LiCrGeS3 in No. 11 was studied in r²SCAN+rVV10, where its electron effective mass equals 2.30 m_0.
UCu2P2 in No. 164 was studied in r2SCAN meta-GGA, where its N(E_F) with SOC equals 0.31 per eV per atom.